First-principles data

| Formula | Symmetry | Theory | Result |
|---|---|---|---|
| BaS | #194 | r2SCAN meta-GGA | unit cell volume 130.4 Å³; number of formula units Z 2; volume per atom 32.59 Å³ |
| β-cristobalite SiO$_2$ | #122 | BEEF-vdW | unit cell volume 181.2 Å³; number of atoms in the cell 12; volume per atom 15.10 Å³ |
| MgZrZn | #129 | DFT (PBEsol) | cell volume 114.5 Å³; number of formula units Z 2 |
| NaOs$_2$P$_2$ | #139 | r2SCAN meta-GGA | volume of the conventional unit cell 156.2 Å³; number of atoms in the cell 10 |
| GaO | #61 | r2SCAN+rVV10 | unit cell volume 225.8 Å³; number of formula units Z 8; volume per atom 14.11 Å³ |
| Nb$_{18}$CrGa$_{11}$ | #5 | r2SCAN meta-GGA | unit cell volume 1007 Å³; number of atoms in the cell 60 |
| MgCrTeO6 | P312 | DFT (PBEsol) | unit cell volume (9 atoms) 97.56 Å³ |
| In$_7$Pb$_5$ | #25 | r2SCAN+SOC | cell volume (Z = 1) 343.6 Å³ |